Computed values

| Compound | Symmetry | Theory | Result |
|---|---|---|---|
| Pt5CuSi (platinum copper silicide) | P4/mmm | r²SCAN | 5d orbital population per Pt atom (occupied states) 9.0; platinum 5d band centre (filled states only, Fermi level at zero) -3.31 eV; 3d orbital population per Cu atom (occupied states) 9.7; copper 3d band centre (filled states only, Fermi level at zero) -2.22 eV; 3p orbital population per Si atom (occupied states) 2.7; silicon 3p band centre (filled states only, Fermi level at zero) -5.25 eV |
| Sr-Pd-Cu compound Sr2PdCu | P21/m | r²SCAN | 4d orbital population per Pd atom (occupied states) 9.7; palladium 4d band centre (filled states only, Fermi level at zero) -2.83 eV; 3d orbital population per Cu atom (occupied states) 9.9; copper 3d band centre (filled states only, Fermi level at zero) -2.74 eV |
| Ti2RhIr | Cmcm | r²SCAN | 3d orbital population per Ti atom (occupied states) 2.8; titanium 3d band centre (filled states only, Fermi level at zero) -2.87 eV; 4d orbital population per Rh atom (occupied states) 8.3; rhodium 4d band centre (filled states only, Fermi level at zero) -3.49 eV; 5d orbital population per Ir atom (occupied states) 8.0; iridium 5d band centre (filled states only, Fermi level at zero) -3.74 eV |
| SrNiTiS3 | P21/m | r²SCAN | 3d orbital population per Ni atom (occupied states) 8.9; VBM-referenced center of mass of the occupied Ni 3d partial DOS -1.95 eV; 3d orbital population per Ti atom (occupied states) 2.7; VBM-referenced center of mass of the occupied Ti 3d partial DOS -3.19 eV; 3p orbital population per S atom (occupied states) 4.9; VBM-referenced center of mass of the occupied S 3p partial DOS -4.37 eV |
| C30H32N2 | P-1 | r2SCAN+rVV10 | 2p orbital population per C atom (occupied states) 2.9; VBM-referenced center of mass of the occupied C 2p partial DOS -4.82 eV; 1s orbital population per H atom (occupied states) 0.7; VBM-referenced center of mass of the occupied H 1s partial DOS -5.60 eV; 2p orbital population per N atom (occupied states) 3.3; VBM-referenced center of mass of the occupied N 2p partial DOS -3.54 eV |
| Zr-Ru-Ir-Sn compound ZrRuIrSn | I-4m2 | r²SCAN | 5s orbital population per Sn atom (occupied states) 1.3; tin 5s band centre (filled states only, Fermi level at zero) -8.94 eV; 5p orbital population per Sn atom (occupied states) 2.7; tin 5p band centre (filled states only, Fermi level at zero) -4.39 eV |
| ZnIrTaO6 | P42nm | r²SCAN | 2p orbital population per O atom (occupied states) 4.9; VBM-referenced center of mass of the occupied O 2p partial DOS -3.94 eV |
| BaSnVF6 (barium tin vanadium fluoride) | P1 | r2SCAN+U | 5p orbital population per Ba atom (occupied states) 5.9; VBM-referenced center of mass of the occupied Ba 5p partial DOS -13.46 eV; 5s orbital population per Sn atom (occupied states) 1.7; VBM-referenced center of mass of the occupied Sn 5s partial DOS -5.69 eV; 5p orbital population per Sn atom (occupied states) 0.8; VBM-referenced center of mass of the occupied Sn 5p partial DOS -6.09 eV |
| Y4O (yttrium oxide) | C2/c | r2SCAN+rVV10 | 4d orbital population per Y atom (occupied states) 1.8; yttrium 4d band centre (filled states only, Fermi level at zero) -1.12 eV; 2p orbital population per O atom (occupied states) 4.8; oxygen 2p band centre (filled states only, Fermi level at zero) -5.74 eV |
| BaAu2O4 (barium gold oxide) | I41/a | r²SCAN | 5p orbital population per Ba atom (occupied states) 5.9; VBM-referenced center of mass of the occupied Ba 5p partial DOS -10.80 eV; 5d orbital population per Au atom (occupied states) 8.8; VBM-referenced center of mass of the occupied Au 5d partial DOS -3.97 eV; 2p orbital population per O atom (occupied states) 5.0; VBM-referenced center of mass of the occupied O 2p partial DOS -2.91 eV |
| Li4InOsO6 (lithium indium osmium oxide) | C2 | r²SCAN | 2p orbital population per O atom (occupied states) 5.1; VBM-referenced center of mass of the occupied O 2p partial DOS -3.35 eV |
| Ta-Pd-Ga compound TaPd12Ga3 | P4/mmm | r²SCAN | 5d orbital population per Ta atom (occupied states) 3.6; tantalum 5d band centre (filled states only, Fermi level at zero) -3.49 eV; 4d orbital population per Pd atom (occupied states) 9.3; palladium 4d band centre (filled states only, Fermi level at zero) -2.88 eV; 4s orbital population per Ga atom (occupied states) 1.2; gallium 4s band centre (filled states only, Fermi level at zero) -6.33 eV |
| Ti8Si2Sb | C2/m | r²SCAN | 5p orbital population per Sb atom (occupied states) 3.8; antimony 5p band centre (filled states only, Fermi level at zero) -4.05 eV |
| RbLaP2S6 | P21/c | r2SCAN+rVV10 | 3p orbital population per S atom (occupied states) 4.6; VBM-referenced center of mass of the occupied S 3p partial DOS -1.95 eV |
| LaTiTaO6 (lanthanum titanium tantalum oxide) | C2 | r²SCAN | 5d orbital population per Ta atom (occupied states) 2.3; VBM-referenced center of mass of the occupied Ta 5d partial DOS -3.40 eV; 2p orbital population per O atom (occupied states) 4.8; VBM-referenced center of mass of the occupied O 2p partial DOS -1.90 eV |
| C40 TaGe2 | P6422 | r²SCAN | 5d orbital population per Ta atom (occupied states) 4.2; tantalum 5d band centre (filled states only, Fermi level at zero) -2.91 eV; 4s orbital population per Ge atom (occupied states) 1.3; germanium 4s band centre (filled states only, Fermi level at zero) -9.07 eV; 4p orbital population per Ge atom (occupied states) 2.7; germanium 4p band centre (filled states only, Fermi level at zero) -4.37 eV |
| Hf-Ni-Au compound Hf2Ni3Au | P4mm | r²SCAN | 5d orbital population per Hf atom (occupied states) 3.2; hafnium 5d band centre (filled states only, Fermi level at zero) -2.57 eV; 3d orbital population per Ni atom (occupied states) 8.9; nickel 3d band centre (filled states only, Fermi level at zero) -1.65 eV; 5d orbital population per Au atom (occupied states) 9.5; gold 5d band centre (filled states only, Fermi level at zero) -5.31 eV |
| Mg2Rh12As7 (magnesium rhodium arsenide) | P-6 | r²SCAN | 4d orbital population per Rh atom (occupied states) 8.3; rhodium 4d band centre (filled states only, Fermi level at zero) -2.88 eV; 4s orbital population per As atom (occupied states) 1.6; arsenic 4s band centre (filled states only, Fermi level at zero) -12.70 eV; 4p orbital population per As atom (occupied states) 3.5; arsenic 4p band centre (filled states only, Fermi level at zero) -5.26 eV |
| Sr5Zn4Al | P4/mmm | r²SCAN | 3d orbital population per Zn atom (occupied states) 10; zinc 3d band centre (filled states only, Fermi level at zero) -7.20 eV; 3p orbital population per Al atom (occupied states) 2.8; aluminum 3p band centre (filled states only, Fermi level at zero) -1.07 eV |
| C17H15NO | P-1 | r2SCAN+rVV10 | 2p orbital population per N atom (occupied states) 3.7; VBM-referenced center of mass of the occupied N 2p partial DOS -6.63 eV |
| Sc2OsGa | P4/mmm | r²SCAN | 4p orbital population per Ga atom (occupied states) 2.5; gallium 4p band centre (filled states only, Fermi level at zero) -2.34 eV |
| AlNpF6 | Fm-3m | r2SCAN+U | 2p orbital population per F atom (occupied states) 5.6; VBM-referenced center of mass of the occupied F 2p partial DOS -6.00 eV |
| BaCaMgAsP | Cmc21 | r2SCAN+rVV10 | 5p orbital population per Ba atom (occupied states) 6.0; VBM-referenced center of mass of the occupied Ba 5p partial DOS -13.25 eV; 4s orbital population per As atom (occupied states) 1.8; VBM-referenced center of mass of the occupied As 4s partial DOS -9.70 eV; 4p orbital population per As atom (occupied states) 5.0; VBM-referenced center of mass of the occupied As 4p partial DOS -1.57 eV |
| SrIn2Ge2 | P-3m1 | r²SCAN | 5s orbital population per In atom (occupied states) 1.0; indium 5s band centre (filled states only, Fermi level at zero) -6.23 eV; 5p orbital population per In atom (occupied states) 1.8; indium 5p band centre (filled states only, Fermi level at zero) -4.22 eV; 4s orbital population per Ge atom (occupied states) 1.4; germanium 4s band centre (filled states only, Fermi level at zero) -8.41 eV |